[DFT-PBE] ScCoGa5 (P4/mmm): unit cell volume = 114.1 Å³, number of formula units Z = 1
[MACE-MPA-0 (machine-learned potential)] AlAu4Ga3Zr4 (P-43m, No. 215): volume of the conventional unit cell = 252.5 Å³, number of formula units Z = 1, volume per atom = 21.04 Å³
[DFT-r2SCAN] Al2GaIn3Sb6 (P31m, No. 157): volume of the conventional unit cell = 386.1 Å³, number of formula units Z = 1, volume per atom = 32.18 Å³
[HSE06+D3] c-Hf3N4: volume of the conventional unit cell = 290.6 Å³, number of formula units Z = 4
[DFT-r2SCAN] AlAuLa (Imm2, No. 44): volume of the conventional unit cell (12 atoms) = 284.2 Å³
[PET-OMAD-S (machine-learned potential)] B19 IrW (Pmma, No. 51): unit cell volume = 58.89 Å³, number of formula units Z = 2, volume per atom = 14.72 Å³
[DFT-PBEsol] AgAuIn4 (I422, No. 97): cell volume V (12 atoms) = 260.2 Å³
[DFT-PBEsol] C2Si3 (Imma, No. 74): unit-cell volume = 242.4 Å³, number of formula units Z = 4
[TPSS] BaTaAsO2 (P4/mmm): conventional cell volume = 90.69 Å³, number of atoms in the cell = 5
[r2SCAN+U] FeNi2O4 (Fd-3m, No. 227): conventional cell volume (56 atoms) = 563.4 Å³
[DFT-r2SCAN] Cs2Pt (Pnma, No. 62): unit cell volume (12 atoms) = 478.3 Å³, volume per atom = 39.86 Å³
[DFT-HSE06] Be2Te3Zn (Cc, No. 9): unit cell volume (24 atoms) = 585.1 Å³, volume per atom = 24.38 Å³
[DFT-HSE06] NaO6RbTa2 (Fm-3m, No. 225): unit cell volume = 506.7 Å³, number of formula units Z = 4
[r2SCAN+D3(BJ)] Al4As3N (Pmm2, No. 25): volume of the conventional unit cell = 150.0 Å³, number of atoms in the cell = 8
[DFT-PBE] tetragonal ClLaO: unit cell volume = 119.1 Å³, number of atoms in the cell = 6
[DFT-HSE06] La17Sc6MoO36 (P1): unit cell volume (Z = 1) = 967.2 Å³
[DFT-r2SCAN] Ag2Cl3Na (I4/mmm, No. 139): volume of the unit cell = 258.2 Å³, number of formula units Z = 2, volume per atom = 21.52 Å³
[PET-OMat-S (machine-learned potential)] BiLi2Mg2Sb (P4mm, No. 99): unit cell volume = 150.5 Å³, number of formula units Z = 1
[PET-OMat-S (machine-learned potential)] CuLaOSe (P4/nmm, No. 129): volume of the unit cell (Z = 2) = 145.8 Å³
[PET-OMAD-S (machine-learned potential)] Sr2PtNiO6 (R-3): unit-cell volume (hexagonal axes, Z = 3) = 346.1 Å³
[PET-OMat-S (machine-learned potential)] FeIn2Se4 (I-42m): unit cell volume (Z = 2) = 399.6 Å³
[DFT-r2SCAN] Cu2ScYZn (P4_2/mnm, No. 136): unit cell volume (Z = 4) = 367.8 Å³, volume per atom = 18.39 Å³
[DFT-r2SCAN] La4Ni3RuSi4 (P-4m2): volume of the conventional unit cell (12 atoms) = 246.2 Å³
[DFT-PBEsol] HfN4Ta2Ti (P2/m, No. 10): conventional cell volume = 83.42 Å³, number of formula units Z = 1
[DFT-PBEsol] In3AlSb2As2 (C2): volume of the unit cell (16 atoms) = 475.6 Å³
[SG4] YAu4Ag2 (I4/mmm): volume of the unit cell (14 atoms) = 261.7 Å³
[LAK] Co2MoTa (Cmmm, No. 65): volume of the conventional unit cell = 111.0 Å³, number of formula units Z = 2
[DFT-PBEsol] Ge15Si2Y (P-3m1, No. 164): unit cell volume = 802.1 Å³, number of formula units Z = 2
[MACE-MPA-0 (machine-learned potential)] BaO9Sr2Zr3 (P-3m1, No. 164): conventional cell volume (Z = 1) = 225.0 Å³
[r2SCAN+rVV10] CmTlPo2 (R-3m): cell volume V (hexagonal axes, 12 atoms) = 447.0 Å³, volume per atom = 37.25 Å³
[SevenNet-0 (machine-learned potential)] Ca3Hf2O7 (I4/mmm, No. 139): unit cell volume = 340.0 Å³, number of atoms in the cell = 24, volume per atom = 14.17 Å³
[DFT-PBEsol] GaInP2 (P3m1): cell volume = 181.5 Å³, number of formula units Z = 2